Computed values

- NpTe (space group Fm-3m), Y_Np, 1 out of 16: HSE06 total spin moment m_s of the cell 64.71 μB, largest local spin magnetic moment μ_spin 3.876 μB
- CuSiO3 (space group Pmma), Sb_Cu, 1 out of 8: HSE06 (remark: not the ground state) total spin moment m_s of the cell 6 μB, largest local spin magnetic moment μ_spin 0.787 μB